DFT results

Q: What does HSE06 give for Nb10Pb7 (space group No. 162)?
A: The cell volume (17 atoms) is 354.0 Å³.

Task: estimate the optB88-vdW result for inverse spinel cobalt gallate (space group No. 74).
Answer: cell volume 293.2 Å³ and number of formula units Z 4

Task: estimate the rev-vdW-DF2 result for TaPt2Ni (space group No. 139).
Answer: cell volume 116.7 Å³ and number of formula units Z 2

Q: What does PBEsol give for Mo2CSi (space group No. 187)?
A: The cell volume is 49.14 Å³, the number of formula units Z is 1 and the volume per atom is 12.29 Å³.

Task: estimate the r2SCAN result for CaMn3Pt4O12 (space group No. 204).
Answer: cell volume 446.0 Å³ and number of formula units Z 2

Q: What does r2SCAN+D3(BJ)-ATM give for Ga3NAs2 (space group No. 119)?
A: The cell volume (12 atoms) is 218.2 Å³.

Task: estimate the SevenNet-l3i5 (machine-learned potential) result for NaMgBN2 (space group No. 119).
Answer: cell volume (Z = 2) 151.8 Å³ and volume per atom 15.18 Å³

Q: What does SevenNet-0 (machine-learned potential) give for PtTe (space group R3m)?
A: The cell volume (hexagonal axes) is 419.5 Å³, the number of atoms in the cell is 18 and the volume per atom is 23.31 Å³.